DFT results

According to r²SCAN+rVV10 and r²SCAN, Nb2PS10 (No. 18) has a maximum effective transverse piezoelectric coefficient e31,f of 0.03 C/m2 and a largest piezoelectric energy harvesting (PEH) figure of merit of 0.01 GPa.
At the r²SCAN+U and HSE06 level, TiV3O9 (No. 9) shows a maximum effective transverse piezoelectric coefficient e31,f of 0.40 C/m2 and a largest piezoelectric energy harvesting (PEH) figure of merit of 0.6 GPa.